Computed values

DFT (PBEsol) gives TaB in Cmcm (+1.5% uniaxial strain along [001]) (remark: without LO-TO splitting) a top optical phonon of 588 cm-1.
r2SCAN meta-GGA predicts that AgSnBi in F-43m, #216 has a lowest optical phonon at the zone centre (negative if imaginary) of 41.04 cm⁻¹.
r2SCAN+rVV10 gives C12H12CoN10O2S2 in P21/c a magnetisation of 0.083 T.
r2SCAN+U predicts that CaMn(SO4)2 in C2/m, #12 has an energy above hull of 18 meV/atom and a density of 3.07 g/cm³.
r2SCAN+U gives trirutile LiFe2F6 in P4_2/mnm, #136 a computed least direct gap of 0.35 eV.
r2SCAN meta-GGA gives HfTiMn in Amm2 an electrons per atom (filled shells, Hf 5d) of 3.1, a band centre from the Fermi level (filled shells, Hf 5d) of -1.44 eV, an electrons per atom (filled shells, Ti 3d) of 3.0, a band centre from the Fermi level (filled shells, Ti 3d) of -1.17 eV, an electrons per atom (filled shells, Mn 3d) of 5.7 and a band centre from the Fermi level (filled shells, Mn 3d) of -2.53 eV.
r2SCAN meta-GGA gives Y2SnSi in Amm2, #38 a colour CIELAB (L*) of 71, a colour CIELAB (a*) of -3, a colour CIELAB (b*) of -3 and a colour CIELAB (C*) of 4.
r2SCAN+rVV10 predicts that monolayer MoSe2 on Mg(10-10) has a unrelaxed work of separation of 0.552 J/m², a spacing of 2.57 Å and a work function of the contact of 3.76 eV.
PBEsol+D3(BJ) gives PbCd4Se5 in Imm2, #44 a computed band gap of 1.41 eV.
r2SCAN+U predicts that CsKPuF6 in P-31c has a magnetisation of 0.21 T.
DFT (PBEsol) gives Hg3ZnSe2Te2 in R3m, #160 an energy of formation of -0.22 eV/atom.
r2SCAN meta-GGA gives a (100)-oriented B2 ZrIr surface (half a layer of Ir termination above Zr) an outer atoms move out from slab middle (Ir) of -0.28 Å.
r2SCAN+rVV10 gives a (011)-oriented SrYAgSe3 surface in Cmcm, #63 (Ag termination above Se) a filled surface states above valence top of 0.36 eV and a tensile surface stress averaged over directions of 0.9 N/m.
r2SCAN meta-GGA gives CuInTiSe3 in P2_1/m, #11 a states at the Fermi level of 0.041 per eV per atom.
r2SCAN meta-GGA predicts that β-Na2PO3F has a volume of 12.5 Å³/atom.
r2SCAN with HSE06 band edges predicts that fluorine substituting for oxygen (FO) in SnGeO4 in Cmmm, #65 (crystallographic site 4i, (x, y, z) = (0, 0.32, 0)) has a transition level above valence band (+1/0) of 2.95 eV and a transition level below conduction band (+1/0) of 0.02 eV.
r2SCAN+rVV10 predicts that PtRhTe3 in R-3m, #166 has a bulk modulus of 63 GPa.
r2SCAN meta-GGA gives garnet-type Na3Sc2V3O12 an electrons per atom (filled shells, Sc 3d) of 1.1, a band centre from the valence band top (filled shells, Sc 3d) of -2.56 eV, an electrons per atom (filled shells, V 3d) of 2.9, a band centre from the valence band top (filled shells, V 3d) of -3.00 eV, an electrons per atom (filled shells, O 2p) of 4.9 and a band centre from the valence band top (filled shells, O 2p) of -1.86 eV.
r2SCAN meta-GGA gives NbSn in P213 a states at Fermi level with spin-orbit coupling of 0.41 per eV per atom.
r2SCAN+rVV10 predicts that CsCaYBr6 in P-31c, #163 has an electron mass (in the ab plane) of 6.7 m_e and an electron mass (along c) of 14 m_e.
r2SCAN+U+rVV10 predicts that Cu2InCl6 in C2/c, #15 has a states at the Fermi level per eV per atom of its element (Cu 3d) of 0.29, a states at the Fermi level per eV per atom of its element (In 5s) of 0.001, a states at the Fermi level per eV per atom of its element (In 5p) of 0.001 and a states at the Fermi level per eV per atom of its element (Cl 3p) of 0.048.
r2SCAN+U gives Gd2V2O7 in C2, #5 a field gradient Vzz (V) of 5.11 ×10²¹ V/m², a field gradient's asymmetry (V) of 0.82, a quadrupole coupling size (V) of 6.43 MHz and a highest NQR line (V) of 1.28 MHz.
r2SCAN+rVV10 predicts that UH2I2Cl2 in C2/m has an energy above hull of 40 meV/atom, a cohesive energy of 3.44 eV/atom, a density of 4.43 g/cm³ and a formation energy with spin-orbit coupling of -1.123 eV/atom.
r2SCAN with HSE06 band edges gives a vacant niobium site (VNb) in Bi7Nb3O18 in P1, #1 (1a site at (0.43, 0.96, 0.41)) (remark: further charges may be stable) a zero phonon line (electron capture at charge -1) of 1.99 eV, a relaxation energy (electron capture at charge -1) of 1.38 eV, a mean phonon energy (electron capture at charge -1) of 73 meV and a classical barrier to nonradiative capture (electron capture at charge -1) of 0.07 eV.
DFT-LDA predicts that Sb3Al2N5 in I-4m2, #119 (using the In3Al2N5 cell parameters) has a computed band gap of 0.00 eV.
r2SCAN meta-GGA predicts that AgClF in P4_1, #76 has a volume of 19.9 Å³/atom.
r2SCAN meta-GGA predicts that a (114)-oriented NdBi2O4Cl surface in P4/mmm, #123 (BiO2 termination above NdCl, from the bulk band edges) (remark: 4f levels left out) has a surface electron affinity of 3.99 eV.
r2SCAN meta-GGA gives LaHf2Zn9 in R-3m, #166 a mean Bader charge (La) of 1.33 e, a mean Bader charge (Hf) of 1.18 e and a mean Bader charge (Zn) of -0.41 e.
r2SCAN meta-GGA predicts that La3MnAl3Si2 in P-62m, #189 has a shear modulus of 48.2 GPa, a Young's modulus of 118 GPa, a Poisson ratio of 0.23, a density of 5.03 g/cm³, a hydrostatic bulk modulus of 70.5 GPa and a universal anisotropy index of 1.0.
the study of a defect (r2SCAN, along one configuration coordinate) gives Hf on V's site in MgV2O6 in C2/m a width of the defect's emission band at half its height, at 300 K of 0.56 eV and a defect's Huang-Rhys factor of 14.6.
r2SCAN + spin-orbit coupling gives Rh2WO6 in P4_2/mnm, #136 (remark: The undoped crystal's own electrons and holes change the coefficient by 10 μV/K or more up to 10²⁰ per cm³ at 300 K, up to 10²¹ at 600 K and up to 10²¹ at 900 K, and the second set's often at heavier doping and lower temperature too. Those values, of which some even have their sign reversed, hang on the gap, and on giving electrons and holes the same relaxation time. r2SCAN usually makes a gap too narrow. HSE06 gives these bands a gap of 1.21 eV) a undoped Seebeck coefficient with scattering by density of states (300 K) of -119 μV/K, a undoped Seebeck coefficient with scattering by density of states (600 K) of -91 μV/K and a undoped Seebeck coefficient with scattering by density of states (900 K) of -76 μV/K.
Experimentally, MnO2 (I4/m) has a band gap of 1.3 eV (α). HSE06 hybrid DFT predicts that manganese dioxide in I4/m, #87 has a computed band gap of 3.06 eV.